Simulation summary

Compound; Space group; System; Theory; Remark; Static relative permittivity
CdCN₂; R-3m, No. 166; -0.75% uniaxial strain along [11-20]; DFT (PBEsol); -; 12
Mg2HgZnSe4; Pmm2; -; DFT (PBEsol); doubtful; 11